With r2SCAN, we obtain for rhombohedral PrRh₃Ge₇ (space group R3̄c) a unit cell volume (hexagonal axes) of 1131 Å³, a number of formula units Z of 6 and a volume per atom of 17.14 Å³.
With AM05, we obtain for orthorhombic BGa<sub>3</sub>In<sub>2</sub>Sb<sub>6</sub> (space group Pmm2) a unit cell volume (Z = 1) of 343.9 Å³.
Calculations on trigonal C<sub>8</sub>PbSi<sub>7</sub> (space group P3m1) with GFN1-xTB (tight binding) yield a unit cell volume (16 atoms) of 191.2 Å³.
Calculations on tetragonal HfO<sub>8</sub>Si<sub>2</sub>Zr (space group I-4m2) with PBEsol yield a unit cell volume of 259.4 Å³ and a number of atoms in the cell of 24.